Calculated properties

According to r2SCAN, the Ti-V-Au compound Ti2VAu in Ama2 has a mean Bader charge on titanium atoms of 1.00 e, a mean Bader charge on vanadium atoms of 0.32 e and a mean Bader charge on gold atoms of -2.31 e.

According to r2SCAN, the barium scandium neptunium oxide Ba3Sc2NpO9 in P-3m1 has an average electron effective mass of 23.00 m_e.

According to r2SCAN, Ca2Cu3Al5 in Ibam has an unscreened Drude plasma energy of 5.01 eV, a minimum unscreened plasma energy over polarizations of 4.62 eV, a lowest plasmon excitation energy of 13.39 eV, a plasmonic quality factor −ε1/ε2 at 633 nm of 0.89, a percentage of solar radiation absorbed by an opaque slab of 31 % and a daylight transmission at 10 nm thickness of 38 %.

According to LDA, the beryllium zinc telluride BeZn4Te5 in I-4 has a computed minimum direct energy gap of 1.792 eV.

At the r2SCAN level, LuTiSi in P4/nmm shows a mean Bader charge on lutetium atoms of 1.47 e, a mean Bader charge on titanium atoms of 0.82 e and a mean Bader charge on silicon atoms of -2.29 e.

At the HSE06 level, a (010) slab of potassium gold cadmium sulfide KAuCdS2 in P2/c (21.4 Å thick film) shows an E_surf of 0.45 J m-2.

At the r²SCAN + spin-orbit coupling level, the Zr-Mn-Ir compound Zr2Mn3Ir in R-3m shows a MAE of 0.80 meV per magnetic atom, an anisotropy field of 34 T, a dimensionless magnetic hardness (κ) of 7.70, an upper bound on (BH)_max of 17 kJ/m³ and a spin part of the magnetisation of 0.29 T.

According to r²SCAN with HSE06 band edges, substitutional Sr on the K site (Sr_K) in potassium gallium hydride KGaH4 in Pnma has a trap level Et − Ev (−/+) of 4.92 eV, a trap depth Ec − Et (−/+) of 1.32 eV, a trap level Et − Ev (3−/−) of 5.96 eV and a trap depth Ec − Et (3−/−) of 0.28 eV.

According to r2SCAN, MgZr2Sn in P4/mmm has an atomic volume of 21.8 Å³/atom.

According to r2SCAN, AgAsS2 in C2/c has a convex hull distance ΔE_hull of 41 meV per atom, a cohesive energy of the solid of 3.05 eV/atom and a ρ of 4.97 g/cm³. Measurements on AgAsS2 (smithite, C2/c) find a density of 4.88 g/cm³.

At the r2SCAN level, the Ca-Mg compound Ca3Mg4 in P6_3/m shows an imaginary dielectric function ε2 (interband only) at 0.5 eV of 125, an imaginary dielectric function ε2 (interband only) at 0.75 eV of 45, an imaginary dielectric function ε2 (interband only) at 1 eV of 25, an imaginary dielectric function ε2 (interband only) at 1.25 eV of 17, an imaginary dielectric function ε2 (interband only) at 1.5 eV of 11 and an imaginary dielectric function ε2 (interband only) at 2 eV of 5.8.

At the r2SCAN level, ordered Mg1.5Zn0.5Au in Cmmm shows a formation energy of -0.45 eV/atom.

According to Stillinger-Weber (force field), ordered Cd0.6Zn0.4Te in I-4m2 has an incompressibility of 47 GPa.

According to r²SCAN+rVV10, a film of Mo5Si3(110) [I4/mcm] on GeO2(10-11) [P3_121] (remark: this method failed a lab check: work of separation) has a work of separation of 1.91 J m-2.

According to r2SCAN, the manganese rhodium telluride MnRhTe in F-43m has a Mn magnetic moment of 4.06 μB and a Te magnetic moment of -0.05 μB.

At the r2SCAN level, a (010) slab of Ti-Cr-Mn compound TiCrMn in Amm2 shows an E_surf of 2.14 J m-2.

According to HISS, ordered Hg0.4Zn0.6Se(100) in Imm2 (4.1 Å thick film) has a computed bandgap energy of 2.96 eV.

At the r2SCAN level, FeMnBiBaO5 in P4/nmm (remark: with spin-orbit coupling) shows an energy above the convex hull of competing phases of 127 meV per atom.

At the r2SCAN level, the Mg-Ti-Ir compound Mg3TiIr4 in P4/mmm shows a CIELAB lightness L* of 80, a colour parameter a* of -4, a colour coordinate b* of 3 and a CIELAB chroma of 5.

According to r2SCAN, the scandium gallium aluminum sulfide ScGa2AlS6 in C2/c has an absolute value of the nuclear quadrupole coupling constant of gallium of 12.4 MHz, a highest ν_NQR(Ga) of 6.94 MHz, a Vzz(Al) of -1.86 ×10²¹ V/m², an aluminum electric field gradient (EFG) asymmetry parameter of 0.11, an absolute value of the nuclear quadrupole coupling constant of aluminum of 6.61 MHz and a highest ν_NQR(Al) of 1.98 MHz.

According to WC, the yttrium cobalt ruthenium germanide Y2Co3RuGe4 in P-4m2 (remark: doubtful) has a total magnetic moment per atom of 0.08 Bohr magnetons per atom.

According to r2SCAN, cubic perovskite NbBaO3 in Pm-3m has a shear modulus G of 99.2 GPa, a Young's modulus (Y) of 253 GPa, a Poisson ratio (ν) of 0.27, a ρ of 6.70 g/cm³, a K of 185 GPa and a universal anisotropy factor AU of 0.13.

According to r²SCAN+rVV10 with HSE06 band edges, Br on Se's site in GaSe in C2/m (site 4i at 0.04 0 0.33, in the growth that favours it most) has a midgap formation energy of 0.72 eV.

According to r²SCAN+U, MnCa2SbO6 in P-1 (600 K) has a lattice contribution to the thermal conductivity along a within one grain of size 100 nm of 2.5 W m⁻¹ K⁻¹, a single-grain lattice thermal conductivity κl (b axis, 100 nm grain) of 2.3 W m⁻¹ K⁻¹ and a lattice contribution to the thermal conductivity along c within one grain of size 100 nm of 2.9 W m⁻¹ K⁻¹.